compound	symmetry	case	method	remark	result
Au₃K₃P₂	R3̄m, rhombohedral	-	DFT-r2SCAN	-	calculated band gap E_g 1.42 eV
orthorhombic dicalcium silicide	-	Si vacancy (VSi), growth conditions most conducive to defect formation	r²SCAN with HSE06 band edges	further charges may be stable	E_form (E_F at midgap) 0.60 eV
ScFeO₃ (101̄0) surface	P6₃/mmc, hexagonal	-	r²SCAN+U	-	surface ionization potential (IP) 5.64 eV
La4N2S3	Pnnm	(101) surface, ending in S (out of LaS) over La (out of LaS) and La	DFT-r2SCAN	-	displacement of surface sulfur atoms away from the middle of the slab -0.25 angstrom
Ni₅Pt₃	Cmmm, orthorhombic	-	PBEsol+DMFT	-	largest screened d-shell local moment in the paramagnetic phase 0.350 μ_B; maximum instantaneous local moment of a d shell 1.067 μ_B
BiIr₂Ti₂As	Pm, monoclinic	As vacancy (VAs), crystallographic site 1b, atomic coordinates (0.62, 0.5, 0.39)	r²SCAN with HSE06 band edges	further charges may be stable	(3-/2-) CTL above the VBM 0.95 eV; (3-/2-) CTL below the CBM 0.30 eV
Bi₂RuLa₆	P6̄2m, hexagonal	-	r²SCAN+rVV10	-	calculated E_g^SOC 0.00 eV
InB₃N₄	Cm, monoclinic	-	rev-vdW-DF2	-	Voigt–Reuss–Hill shear modulus 56.60 GPa; Hill Young's modulus E_H 150.1 GPa; Poisson's ratio (Voigt–Reuss–Hill average) 0.326; polycrystalline longitudinal elastic wave velocity v_l 7.302 km s⁻¹; shear sound speed (polycrystalline) 3.708 km s⁻¹
La₂S₂BrI	Pmm2, orthorhombic	-	r²SCAN+D4	-	lowest Γ-point phonon frequency excluding acoustic modes (imaginary reported as negative) 15.82 cm-1; average high-frequency dielectric constant 4.359; mean long-wavelength refractive index 2.088
InAlSb2	P3m1	-	GW (G0W0@PBE)	-	calculated band gap E_g 0.86 eV
Ir₂NiSe₄	C2/m, monoclinic	-2.4% [001] uniaxial strain, lateral dimensions fixed	DFT-HSE06	-	calculated band gap E_g 0.00 eV
C12H16OSi	P21	-	r²SCAN+rVV10	-	volume 9.0 Å³ per atom
BaZn4GeSi2	P4/mmm	-	SG4	-	mean density of states in a window of roughly ±0.2 eV centred on E_F 0.215 states/eV per atom
ZnRh₂Ba	R3m, rhombohedral	-	DFT-r2SCAN	-	ε_2 at 3 eV excluding the intraband (Drude) term 14; ε_2 at 5 eV excluding the intraband (Drude) term 3.3
Sn₂Hf₂Y₂N	I4/mmm, tetragonal	-	DFT-r2SCAN	-	C11 193 GPa; C12 83.4 GPa; C13 55.7 GPa; C33 169 GPa; C44 38.4 GPa; C66 79.2 GPa
AlCaSi₂	P3̄m1, trigonal	-	DFT-r2SCAN	-	ε_2 at 0.5 eV excluding the intraband (Drude) term 1.3; ε_2 at 0.75 eV excluding the intraband (Drude) term 5.1; ε_2 at 1 eV excluding the intraband (Drude) term 7.5; ε_2 at 1.25 eV excluding the intraband (Drude) term 8.7; ε_2 at 1.5 eV excluding the intraband (Drude) term 7.3; ε_2 at 2 eV excluding the intraband (Drude) term 11